With r2SCAN+U, we obtain for VMnO₄ in C2/c, monoclinic a cell volume of 292.1 Å³, a number of atoms in the cell of 24 and a volume per atom of 12.17 Å³.
Calculations on WSnO₄ in C2/c, monoclinic with r2SCAN+rVV10 yield a cell volume (24 atoms) of 343.0 Å³.
With PET-MAD-S 1.6+D3(BJ) (machine-learned potential), we obtain for ZnO in F-43m a cell volume of 93.38 Å³, a number of atoms in the cell of 8 and a volume per atom of 11.67 Å³.
Calculations on monoclinic LaPO₄ with DFT-HSE06 yield a cell volume (Z = 4) of 308.4 Å³.
With rigid-ion Morse (force field), we obtain for Zr₂MgO₅ in Cmcm, orthorhombic a cell volume (32 atoms) of 442.0 Å³ and a volume per atom of 13.81 Å³.
Calculations on Al₃Ir₂Mn₃ in P6̄m2, hexagonal with DFT-PBE yield a cell volume (8 atoms) of 122.0 Å³.
Calculations on Mg3La3Cu2AuZn3 in Imm2 with BEEF-vdW yield a cell volume (Z = 2) of 538.1 Å³.
Calculations on ScLi₂RbP₂ in P3̄m1, trigonal with MACE-MPA-0 (machine-learned potential) yield a cell volume (Z = 1) of 128.4 Å³ and a volume per atom of 21.40 Å³.
With DFT-PBEsol, we obtain for Cu₄La in I4̄m2, tetragonal a cell volume of 1450 Å³, a number of formula units Z of 18 and a volume per atom of 16.11 Å³.
Calculations on CrCo₃O₈H₄ in R3, rhombohedral with r2SCAN+rVV10 yield a cell volume (hexagonal axes) of 321.6 Å³, a number of formula units Z of 3 and a volume per atom of 6.700 Å³.
With r2SCAN+rVV10, we obtain for Tc₃RbBr₁₀ in C2/m, monoclinic a cell volume (Z = 4) of 1612 Å³.
With r2SCAN+D3(BJ), we obtain for Mg2CdZnSe3S in Cm a cell volume (16 atoms) of 393.9 Å³ and a volume per atom of 24.62 Å³.
With MACE-MPA-0 (machine-learned potential), we obtain for B₂CSe in I4̄2d, tetragonal a cell volume of 163.8 Å³ and a number of formula units Z of 4.
With DFT-PBEsol, we obtain for NiPdSi₂ in P2₁/m, monoclinic a cell volume (8 atoms) of 105.9 Å³ and a volume per atom of 13.23 Å³.
With r2SCAN+U, we obtain for NiCu₂F₆ in C2/c, monoclinic a cell volume of 414.0 Å³, a number of formula units Z of 4 and a volume per atom of 11.50 Å³.
Calculations on ScCs₃Te₃ in C2/m, monoclinic with r2SCAN+rVV10 yield a cell volume (28 atoms) of 1364 Å³.